Crystal; Symmetry; Functional; Distance to the next valence band [eV]
O6RaSnSrZr; F-43m, No. 216; r2SCAN; 0.00
Cu6NbTe8V; P-42m, No. 111; r2SCAN+rVV10; 0.00
Rb6H5I; C2/m; r2SCAN+rVV10; 0.00
C4H4O2N2; P2_1/c, No. 14; r2SCAN+rVV10; 0.00
As4Ge2Sr3; P2_1/c, No. 14; r2SCAN+rVV10; 0.12
Li6Nd(BO3)3; P21/c; r2SCAN; 0.01
C7H6FNO4; C2/c; r2SCAN+rVV10; 0.00
Br2FN3Sr6; P-3m1, No. 164; r2SCAN; 0.00